Simulation summary

| crystal | space group | functional | result |
|---|---|---|---|
| Cu₂Ba₂Te | #166 | r²SCAN | computed bandgap energy 0.00 eV |
| RbIn5S8 | C2/m | MPB, on r²SCAN+rVV10 with the gap of HSE06 | shortest wavelength with anomalous dispersion in a waveguide 784 nm |